DFT results

[r2SCAN+U] WMnF6 (R-3): cell volume V (hexagonal axes) = 343.9 Å³, number of atoms in the cell = 24
[PBEsol] Al8Cu2Ni2PtCo3 (I4mm): conventional cell volume = 388.9 Å³, number of atoms in the cell = 32